Simulation summary

Compound; Symmetry; Case; Method; Frequency at 50% cumulative lattice thermal conductivity for 100 nm grains [cm⁻¹]; Frequency at 90% cumulative lattice thermal conductivity for 100 nm grains [cm⁻¹]
chromium oxide trifluoride; No. 76; at 300 K; r²SCAN+U; 60; 334
Cr2MoSiO6; P1; at 300 K; r²SCAN+U; 113; 236
BaGa₂Ge₂O₈; No. 14; at 300 K; DFT (r2SCAN); 44; 159
Ba₂AgBi; No. 225; at 300 K; r²SCAN+rVV10; 41; 76
Ca₂Mo₃O₈; No. 2; at 300 K; r²SCAN+U; 88; 222
BaVO₂(PO₄); No. 14; at 600 K; DFT (r2SCAN); 48; 280
Cu₂In₂SiS₆; No. 9; at 300 K; DFT (r2SCAN); 32; 72
AlCrS₃; No. 62; at 600 K; DFT (r2SCAN); 96; 181